{"compound": "titanium tungsten germanide TiWGe₂", "space_group": "Pmm2, No. 25", "method": "DFT (r2SCAN)", "cell volume V (Z = 1) [Å³]": 62.49}
{"compound": "Pt₃PdGeSi₃", "space_group": "Pm, No. 6", "method": "DFT (PBEsol)", "unit cell volume [Å³]": 121.0, "number of formula units Z": 1}
{"compound": "vanadium nickel silicide VNi₂Si₃", "space_group": "I4̄2d, No. 122", "method": "DFT (PBEsol)", "unit cell volume (Z = 4) [Å³]": 316.7, "volume per atom [Å³]": 13.20}
{"compound": "Nb₃AsP₂", "space_group": "Cm, No. 8", "method": "PET-OMAD-S (machine-learned potential)", "conventional cell volume (Z = 4) [Å³]": 386.9}